crystal  space group  functional  maximum refractive index over all polarization directions at a wavelength of 633 nm
BiO$_2$Tl  C2/c  r2SCAN with the gap of HSE06, with independent particles  2.46